Computed values

With r2SCAN+U, we obtain for Co$_{3}$Ti(PO$_{4}$)$_{4}$ (space group Pm) an electron mass (along a) of 12 m_e and an electron mass (along b) of 15 m_e.
With r2SCAN shifted to the HSE06 gap, we obtain for ScCoH$_{3}$ (space group Cmcm) a refractive index at long wavelengths of 3.98, an electronic permittivity of 15.9, a refractive index at 589 nm of 4.95, a birefringence at long wavelengths of 0.788, a birefringence at 589 nm of 1.426 and an onset of direct absorption at 1 per μm of 0.95 eV.
With DFT (r2SCAN), we obtain for stannite-type CuMn$_{2}$InSe$_{4}$ (ε_[110] = +1%, uniaxial) an electron effective mass of 0.23 m_e.
With r2SCAN+rVV10, we obtain for Cc Cu$_{2}$SnS$_{3}$ (010) with a Fd$\bar{3}$m ZrMo$_{2}$ (110) overlayer (remark: this method failed a lab check: work of separation) a work of separation of 3.50 J/m².